Simulation summary

| crystal | space group | system | observed | theory | remark | result |
|---|---|---|---|---|---|---|
| In2AlSb3 | I-4m2 | - | - | r2SCAN+rVV10 | - | shear modulus 25 GPa; Young's modulus 65 GPa |
| R-Nb2O5 | - | shear strain of +1.8% between the [010] and [001] directions | unstrained Nb2O5 (amorphous): static permittivity = 40 | PBEsol | - | static dielectric constant 24.7 |
| Ba4Y2Cu6O13 | Fmmm | - | - | r2SCAN | - | elastic constant (C11) 243 GPa; elastic constant (C12) 112 GPa; elastic constant (C13) 59.5 GPa; elastic constant (C22) 230 GPa; elastic constant (C23) 53.8 GPa; elastic constant (C33) 129 GPa |
| Na3CuSnSe4 | P21/c | - | - | r2SCAN with spin–orbit coupling | - | valence spin splitting 0.00 meV; valence spin splitting coefficient α 0.00 eV Å; conduction spin splitting 0.00 meV; conduction spin splitting coefficient α 0.00 eV Å |
| Zr5CuBi3 | P6_3/mcm, hexagonal | - | - | r2SCAN | - | interband ε2 (0.5 eV) 65; interband ε2 (0.75 eV) 39; interband ε2 (1 eV) 31; interband ε2 (1.25 eV) 24; interband ε2 (1.5 eV) 22; interband ε2 (2 eV) 19 |
| CoTi2O2(PO4)2 | P2_1/c, monoclinic | - | - | r2SCAN+U | - | vibrational free energy (50 K) 89 meV/atom; vibrational free energy (100 K) 88 meV/atom; vibrational free energy (200 K) 81 meV/atom; vibrational free energy (298 K) 69 meV/atom; vibrational free energy (600 K) -2 meV/atom; vibrational free energy (1000 K) -148 meV/atom |
| NiIrO4 | P2/c, monoclinic | - | - | r2SCAN+U | - | electron effective mass 1.90 m_e |
| Cu2HgSiSeS3 | Cm, monoclinic | - | - | r2SCAN | signs depend on the cell's orientation | piezoelectric stress coefficient (e31) 0.15 C/m²; piezoelectric stress coefficient (e32) 0.08 C/m²; piezoelectric stress coefficient (e33) 0.07 C/m²; piezoelectric stress coefficient (e35) 0.02 C/m² |
| KAgSe | Cmcm | - | - | r2SCAN | - | lowest optical phonon at the zone centre (negative if imaginary) 42.48 cm⁻¹ |
| KIrH2Cl8 | P-1 | - | - | r2SCAN+rVV10 | - | largest spin moment within a sphere 0.85 μB |
| B2 PrCd (100)/rhombohedral Ba3Nb2O8 (01-12) | - | - | - | r2SCAN+rVV10 | this method failed a lab check: work of separation | work of separation 0.987 J/m² |
| C7H12Cl3CuNO | P-1 | - | - | r2SCAN+rVV10 | - | quadrupole coupling size (Cu) 67.7 MHz; highest NQR line (Cu) 35.6 MHz; field gradient Vzz (O) -13.8 ×10²¹ V/m²; field gradient's asymmetry (O) 0.58; quadrupole coupling size (O) 8.54 MHz; highest NQR line (O) 2.42 MHz |
| BaSr2S3 | P-3m1, trigonal | - | - | PET-OMat-S (machine-learned potential) | - | volume 29.7 Å³/atom |
| Ru2Co3Ag | P4/mmm, tetragonal | - | - | r2SCAN-L | doubtful | volume 13.0 Å³/atom |
| BiMo2O7(O3) | P21/m | - | - | r2SCAN+rVV10 | - | layer ionisation energy 7.27 eV; layer electron affinity 5.52 eV; layer net moment 1 μB per formula unit; layer thickness between outermost nuclei 5.43 Å; layer spacing in the crystal 4.99 Å; shortest contact between layers 2.70 Å |
| Li5Ni3Ti2O10 | P-1, triclinic | - | - | r2SCAN+U | - | electron effective mass 3.00 m_e |
| Zr2CS MAX phase | P63/mmc | - | - | r2SCAN | - | absorption of a small sphere in water (400 to 700 nm) 22 μm²/μm³; absorption of a small sphere in water (700 to 1350 nm) 5.7 μm²/μm³ |
| Ag2BiAuCl6 | P1, triclinic | - | - | r2SCAN+rVV10 | - | electrons per atom (filled shells, Ag 4d) 9.9; band centre from the valence band top (filled shells, Ag 4d) -2.11 eV; electrons per atom (filled shells, Bi 6s) 2.0; band centre from the valence band top (filled shells, Bi 6s) -9.75 eV; electrons per atom (filled shells, Bi 6p) 1.8; electrons per atom (filled shells, Au 5d) 9.6 |
| C8H6F3NO | P-1 | - | - | r2SCAN+rVV10 | - | energy above hull 241 meV/atom; cohesive energy 5.07 eV/atom; density 1.75 g/cm³ |
| CuGaSi2P4 | I-42m, tetragonal | - | - | r2SCAN | - | bulk modulus 102 GPa |
| Ti6Ge2Pt | P-62m, hexagonal | cell parameters taken from Ti6Ge2Si | - | PET-MAD-S 1.6 (machine-learned potential) | - | elastic constant C44 79.82 GPa; Poisson's ratio (Hill average) 0.325; longitudinal speed of sound in a polycrystal 5.477 km/s; transverse speed of sound in a polycrystal 2.788 km/s; elastic Debye temperature 368.0 K |
| BaAg2SnSeS3 | P1, triclinic | - | - | HSE06 with spin–orbit coupling | - | undoped conductivity over relaxation time (600 K) 2.1e-05 ×10¹⁸ per Ω m s; undoped conductivity over relaxation time (900 K) 0.0019 ×10¹⁸ per Ω m s |
| Tl3Cr2HfS6 | C2/m | - | - | r2SCAN | - | electrons per atom (filled shells, Tl 6s) 1.7; band centre from the Fermi level (filled shells, Tl 6s) -5.80 eV; electrons per atom (filled shells, Tl 6p) 1.1; electrons per atom (filled shells, Cr 3d) 4.7; band centre from the Fermi level (filled shells, Cr 3d) -2.93 eV; electrons per atom (filled shells, Hf 5d) 2.6 |
| Na4Ge2Te5 | P-1 | (100) surface | - | r2SCAN+rVV10 | - | surface ionization energy 4.66 eV |